- monoclinic ordered Ti0.5Zr0.5S1.5Se0.5 (Pm): r²SCAN+D3(BJ) highest zone-centre vibration of the computed cell 347.2 cm⁻¹
- Sb2ScAlO6 (R3m): DFT-r2SCAN highest zone-centre vibration of the computed cell 760.3 cm⁻¹, energy of mixing from SbAlO3 and SbScO3 in the R3m structure 13.10 meV/atom
- cubic CuHg3Al8 (Pm-3m): DFT-HSE06 highest zone-centre vibration of the computed cell 331.6 cm⁻¹